DFT results

We ran r²SCAN+rVV10 on FrAtBr₂ (space group R3̄m, #166) and found that its effective mass of electrons in the (001) plane is 2.1 m_0 and its electron effective mass along c is 0.31 m_0. When cesium dihydrogen phosphate (space group P2₁/m, #11) is calculated with PBE0, the C33 is 30.5 GPa, the C44 is 10.0 GPa and the C66 is 5.5 GPa. When cubic C (111) covered by PdCu₃ (111) is calculated with r²SCAN+rVV10 with HSE06 band edges (remark: this method failed a lab check: a barrier's change between two metals on one substrate), the Schottky barrier height for electrons is 4.48 eV and the Schottky barrier height for holes is 0.829 eV. When Pu₂H₃Cl (space group P3̄m1, #164) is calculated with r2SCAN, the wavelength of the dip in R(λ) is 390 nm and the reflectance R(λ_dip) is 15 %. When Al₅Sb₃Te₃ (space group Pmm2, #25) is calculated with GW (G0W0@HSE06), the calculated Eg is 2.03 eV. We ran r²SCAN+rVV10 on Ru₂TeSe₃ (space group Pm, #6) and found that its wavelength of the dip in R(λ) is 530 nm and its reflectance R(λ_dip) is 44 %. We ran r²SCAN+SOC on RhBO3 (space group R-3c) and found that its hole-band spin splitting is 0.00 meV, its linear-in-k valence-band spin-splitting parameter is 0.00 eV Å, its CB spin splitting is 0.00 meV and its spin-splitting strength α in the conduction band is 0.00 eV Å. When PuH₂Br₆ (space group C2/c, #15) is calculated with r²SCAN+rVV10, the splitting between the top valence band and the next same-spin band is 0.00 eV. When titanium nickel tin (space group Pnma, #62) is calculated with r2SCAN, the wavelength of the dip in R(λ) is 480 nm and the reflectance R(λ_dip) is 43 %. We ran r²SCAN+rVV10 on LaSnSb2 (space group C2221) and found that its bare Drude plasma energy is 3.45 eV, its smallest principal Drude plasma energy ħω_p is 1.54 eV, its lowest plasmon energy is 14.27 eV, its solar absorptance of an opaque sample is 41 %, its T_vis of a 10 nm film is 20 % and its spectral width of the hyperbolic regime is 0.32 eV. We ran r2SCAN on magnesium oxide (space group R3̄m, #166) and found that its average Bader volume per Mg atom is 4.5 Å^3 and its average Bader volume per O atom is 14.2 Å^3. We ran PET-OMat-S+D3(BJ) (machine-learned potential) on MgZn5Se4Te2 (space group P31m) (remark: without LO-TO splitting) and found that its maximum zone-center phonon frequency (no LO-TO splitting) is 278 cm-1. We ran r2SCAN on a (101) slab of Ag₁₅CuTa₁₅NbO₄₈ (space group P1, #1) (remark: perhaps lowered by a distortion) and found that its γ_surf is 1.13 J m-2. We ran r2SCAN on Co₃Ag₂Cu (space group C2/m, #12) (at the lattice parameters of Co₃Ag₂Al) and found that its net magnetic moment μ is 0.91 Bohr magnetons per atom. When KPd₂Se₃ (space group R3̄m, #166) is calculated with r2SCAN, the shear modulus G is 13 GPa and the tensile modulus is 33 GPa. We ran r2SCAN on SrAu₂Cd (space group R3̄m, #166) and found that its crystallographic density Dx is 9.880 g/cm^3, its average nearest-neighbour interatomic distance is 2.931 Å, its unit-cell parameter a is 4.769 Å, its unit cell dimension c is 15.20 Å and its mean distance between the cadmium site and the 6 closest atoms is 2.837 Å. When PbGe₃Sn₂S₂Se₄ (space group Amm2, #38) is calculated with r2SCAN, the hole effective mass (harmonic mean over directions) is 0.130 m_0. We ran r2SCAN on La₅Ru₃Ga₂ (space group I2₁3, #199) and found that its gallium 4s occupation number per atom is 1.2, its mean energy of the filled gallium 4s states measured from the Fermi level is -6.54 eV, its gallium 4p occupation number per atom is 2.0 and its mean energy of the filled gallium 4p states measured from the Fermi level is -2.17 eV. We ran HSE06 on KLiCuF₆ (space group C2/m, #12) and found that its calculated Eg is 1.06 eV. We ran r²SCAN+rVV10 on ZrP₂S₇ (space group Fddd, #70) (T = 300 K) and found that its cutoff frequency for 50% of the phonon heat transport in 100 nm grains is 44 cm-1 and its cutoff frequency for 90% of the phonon heat transport in 100 nm grains is 140 cm-1. When tungsten digermanide (space group I4/mmm, #139) (+2% isotropic strain within the (001) plane) is calculated with r²SCAN+rVV10, the DOS near EF (about ±0.2 eV) is 0.173 states/eV per atom, the mean Fermi speed is 4.421 10⁵ m/s, the ΔE vs. the undeformed cell is 15.81 meV/atom and the ⟨σ∥⟩ (tension positive) is 8.204 GPa. We ran r2SCAN on Hf₂ZrPt₄Sb₄ (space group I4̄2m, #121) and found that its longitudinal e_max is 0.05 C/m2, its maximum longitudinal piezoelectric coefficient d33* is 0.4 pC/N, its max. shear d coefficient is 1.0 pC/N, its magnitude of the piezoelectric charge constant under hydrostatic pressure is 0.0 pC/N, its effective g33 along the optimum direction is 2.7 mV m/N and its max. thickness-mode k² is 0.0 %. When Sc₃SiC₃ (space group Cmcm, #63) is calculated with r2SCAN, the Vzz(Si) is -4.07 ×10²¹ V/m² and the asymmetry parameter η of the Si EFG tensor is 0.90. When YHfNi2As2 (space group P63/mmc) is calculated with r2SCAN, the Vzz(Ni) is -0.59 ×10²¹ V/m², the asymmetry parameter η of the Ni EFG tensor is 0.00, the unsigned quadrupole coupling constant (QCC) of Ni is 2.31 MHz, the highest nuclear quadrupole resonance frequency of nickel is 1.15 MHz, the Vzz(As) is -1.43 ×10²¹ V/m² and the asymmetry parameter η of the As EFG tensor is 0.00. When B4 magnesium selenide (+1.2% isotropic strain within the (112̄0) plane) is calculated with r2SCAN, the min. optical phonon freq. at Γ (imag. as negative) is 60.23 cm-1, the average lattice thermal conductivity at 300 K is 25.62 W m-1 K-1, the κL (⊥ c, 300 K) is 24.68 W m-1 K-1, the c-axis lattice thermal conductivity at 300 K is 27.50 W m-1 K-1 and the average lattice thermal conductivity of the isotopically pure crystal at 300 K is 28.50 W m-1 K-1. We ran r²SCAN+SOC on a neutral C vacancy (site 2 of 2) in W4C3 (space group I4/mmm) (35-atom cell, C-rich) and found that its ΔEf is -0.61 eV. We ran r²SCAN+rVV10 on GeSiS₃ (space group P2₁/c, #14) (T = 600 K) and found that its cubic anharmonic force as a percentage of the harmonic force at classical thermal displacements is 23, its % of heat-carrying phonon scattering from 4ph processes is 20 and its tunnelling contribution as a percentage of thermal conductivity is 19. We ran r²SCAN0 on cubic lanthanum dihydride and found that its net magnetic moment μ is 0.00 Bohr magnetons per atom. We ran r2SCAN on Ti₃GaC (space group P4/mbm, #127) and found that its ΔHf is -0.71 eV/atom. We ran r2SCAN on a (112) slab of Zr₂Pt₂GaBi (space group I4̄2d, #122) (outermost layer Zr, subsurface Zr and Pt, from the bulk band edges) and found that its surface EA is 2.43 eV. We ran HSE06+SOC on free carriers (electrons) in Zn₂SiTe₄ (space group I4̄2m, #121) and found that its peak τ-scaled power factor σS²/τ at 300 K is 4.8 ×10¹⁰ W/(m K² s), its peak τ-scaled power factor σS²/τ at 600 K is 18 ×10¹⁰ W/(m K² s) and its peak τ-scaled power factor σS²/τ at 900 K is 33 ×10¹⁰ W/(m K² s). When a neutral Te vacancy in In2TeSe4 (space group I4/m) (Te-rich) is calculated with r²SCAN+rVV10, the ΔEf is 1.80 eV.